DFT results

| compound | space group | theory | result |
|---|---|---|---|
| palladium indium antimonide (Pd5InSb) | P4/mmm, No. 123 | BEEF-vdW | volume of the conventional unit cell (7 atoms) 127.3 Å³ |
| sodium aluminum selenide (NaAlSe2) | I4/mcm, No. 140 | HSEsol | unit cell volume 357.1 Å³; number of atoms in the cell 16 |
| Ca2Ir4InGe3 | P-4m2 | MACE-MPA-0 (machine-learned potential) | conventional cell volume (10 atoms) 190.6 Å³ |
| Ga8Si7CO28 | P1, No. 1 | r²SCAN | unit cell volume (Z = 1) 469.9 Å³ |
| Cr2Ge3O10 | Cm, No. 8 | r²SCAN+rVV10 | cell volume (60 atoms) 558.6 Å³ |
| Sr8NiSn | C2 | r²SCAN | volume of the conventional unit cell (Z = 4) 1880 Å³ |
| GeBi3SbTe7 | P3m1, No. 156 | rVV10 | cell volume 412.3 Å³; number of formula units Z 1 |
| W3VS8 | P-6m2 | rev-vdW-DF2 | conventional cell volume (12 atoms) 212.8 Å³ |
| BaLaIn2 intermetallic | Imm2, No. 44 | r²SCAN | unit-cell volume 535.8 Å³; number of formula units Z 4 |
| silver bismuth sulfide (AgBiS2) | P3121, No. 152 | r²SCAN | unit cell volume 279.5 Å³; number of atoms in the cell 12 |
| C8H7ClO2Ru | P-1, No. 2 | r²SCAN+D3(BJ) | unit cell volume (Z = 2) 438.3 Å³ |
| titanium gallium carbide (Ti6Ga2C) | P4/mmm, No. 123 | GGA-PBEsol | unit cell volume (9 atoms) 132.6 Å³ |
| lithium tantalum oxide (Li4Ta2O5) | Pmma, No. 51 | r²SCAN+rVV10 | unit cell volume (22 atoms) 224.6 Å³ |
| HfTi3C2N2 | Pmm2, No. 25 | GFN1-xTB (tight binding) | conventional cell volume 79.35 Å³; number of atoms in the cell 8 |
| Sc6ZrNb | Pmm2 | GGA-PBEsol | unit-cell volume (8 atoms) 177.2 Å³ |
| cesium scandium telluride (Cs5Sc2Te4) | P-3m1, No. 164 | r²SCAN+rVV10 | conventional cell volume (Z = 1) 528.5 Å³ |
| SrCaNi2Ag2Si4 | C222, No. 21 | r²SCAN | cell volume V 352.6 Å³; number of formula units Z 2; volume per atom 17.63 Å³ |
| lanthanum scandium germanide (La2ScGe2) | P4/mbm, No. 127 | r²SCAN | unit-cell volume (Z = 2) 262.1 Å³ |
| TiMo7 intermetallic | P4/mmm, No. 123 | r²SCAN | volume of the unit cell 124.8 Å³; number of formula units Z 1; volume per atom 15.60 Å³ |
| ZrMoSi2C4 | P3m1 | r²SCAN | cell volume V (8 atoms) 99.81 Å³ |
| SrPrIO6 | P-31c | r²SCAN0 | cell volume 279.4 Å³; number of atoms in the cell 18 |
| HfZrMo3Cr intermetallic | R3m, No. 160 | WC | cell volume (hexagonal axes) 306.3 Å³; number of atoms in the cell 18 |
| zirconium cobalt silicide (Zr2CoSi2) | C2/m, No. 12 | r²SCAN | unit cell volume (20 atoms) 319.8 Å³ |
| copper gallium aluminum oxide (Cu2GaAlO4) | P-3m1, No. 164 | MACE-MPA-0+D3(BJ) (machine-learned potential) | volume of the unit cell 84.70 Å³; number of atoms in the cell 8 |